Computed values

When rock-salt zirconium nitride in Fm-3m, No. 225 is calculated with rVV10, the cell volume (Z = 4) is 99.28 Å³.
When high-pressure orthorhombic iron tetraphosphide is calculated with PBE, the cell volume is 284.2 Å³ and the number of atoms in the cell is 20.
We ran r2SCAN on W<sub>5</sub>Nb<sub>3</sub> in Im-3m, No. 229 and found that its cell volume (Z = 2) is 264.5 Å³.
We ran HSE06 on InSrClBr<sub>2</sub> in P2<sub>1</sub>/m, No. 11 and found that its cell volume (Z = 2) is 355.8 Å³.
When CuCsBr<sub>2</sub>I in I4/mmm, No. 139 is calculated with GAM, the cell volume is 771.8 Å³, the number of formula units Z is 4 and the volume per atom is 38.59 Å³.
We ran PBEsol on Be2HF3 in C2 and found that its cell volume is 143.3 Å³, its number of formula units Z is 2 and its volume per atom is 11.94 Å³.
We ran r2SCAN on CuGdS<sub>2</sub> in P2<sub>1</sub>/c, No. 14 and found that its cell volume (16 atoms) is 303.1 Å³.
When Mn<sub>2</sub>Lu<sub>2</sub>Se<sub>5</sub> in C2/m, No. 12 is calculated with r2SCAN+rVV10, the cell volume is 459.2 Å³ and the number of formula units Z is 2.
When In<sub>2</sub>MnZnF<sub>6</sub> in Fm-3m, No. 225 is calculated with r2SCAN+U, the cell volume is 583.6 Å³ and the number of atoms in the cell is 40.
When Bi<sub>2</sub>Au in I4/mmm, No. 139 is calculated with r2SCAN+rVV10, the cell volume is 155.4 Å³ and the number of atoms in the cell is 6.
When AlIn3AsSb3 in Cm is calculated with MACE-MPA-0 (machine-learned potential), the cell volume is 523.2 Å³, the number of atoms in the cell is 16 and the volume per atom is 32.70 Å³.
We ran r2SCAN on Fe<sub>31</sub>Si in Fm-3m, No. 225 and found that its cell volume is 1491 Å³ and its number of formula units Z is 4.
When K2NiF2Br2 in C2/m is calculated with PBEsol+U, the cell volume (Z = 2) is 300.0 Å³ and the volume per atom is 21.43 Å³.
When Al<sub>2</sub>PAs in P3m1, No. 156 is calculated with GFN1-xTB (tight binding), the cell volume is 85.79 Å³, the number of formula units Z is 1 and the volume per atom is 21.45 Å³.
When AlInB<sub>2</sub>Sb<sub>3</sub>P in Pmm2, No. 25 is calculated with PET-MAD-S 1.6 (machine-learned potential), the cell volume is 178.4 Å³, the number of atoms in the cell is 8 and the volume per atom is 22.30 Å³.
When Zr<sub>4</sub>Li<sub>7</sub>N<sub>7</sub> in P3m1, No. 156 is calculated with r2SCAN, the cell volume (Z = 1) is 200.9 Å³.